Simulation summary

crystal; symmetry; method; remark; energy above the ground-state hull [meV atom⁻¹]; density [g/cm3]; total magnetic moment μ_tot excluding 4f electrons [μB per formula unit]
Sr2PrCu2GaO7; Ima2; r²SCAN; 4f levels left out; 0.0; 5.96; 0.00